First-principles data

weberite-type Na2NiCrF7, (010)-oriented surface, outermost layer Na (out of NaNiF), subsurface 2 F, from the bulk band edges | HSE06 | surface ionisation energy 6.11 eV
Ga2Al3P5 in No. 160, (11-20)-oriented surface, 3.9 Å slab | HSEsol | surface ionisation energy 6.38 eV
At2Br in No. 5, 2D sheet, 3L | rVV10 | surface ionisation energy 5.95 eV
Bi2RuO6 in No. 12, (20-1)-oriented surface, outermost layer O, subsurface O, O and RuO, from the bulk band edges | r²SCAN | surface ionisation energy 5.96 eV